Computed values

compound & space group & method & μ$_e$ from full e–ph matrix elements [cm² V⁻¹ s⁻¹] \\
\hline
InMg$_2$AgTe$_4$ & I$\bar{4}$2m, #121 & full matrix elements in PBEsol, on HSE06's bands & 770 \\